DFT results

Sr2ZnBiAs (space group Cmc21) (at 300 K) was studied in r2SCAN+rVV10, where its 50% quantile of the κ_L-weighted phonon frequency distribution equals 34 cm-1 and its 90% quantile of the κ_L-weighted phonon frequency distribution equals 98 cm-1.

kieserite-type MgSeO4·H2O (space group C2/c) (at 300 K) was studied in r²SCAN, where its 50% quantile of the κ_L-weighted phonon frequency distribution equals 64 cm-1.

Zr3TiS8 (space group R-3m) (at 300 K) was studied in r2SCAN+rVV10, where its 50% quantile of the κ_L-weighted phonon frequency distribution equals 40 cm-1 and its 90% quantile of the κ_L-weighted phonon frequency distribution equals 125 cm-1.

beta-KBiP2Se6 (at 300 K) was studied in r2SCAN+rVV10, where its 50% quantile of the κ_L-weighted phonon frequency distribution equals 18 cm-1 and its 90% quantile of the κ_L-weighted phonon frequency distribution equals 60 cm-1.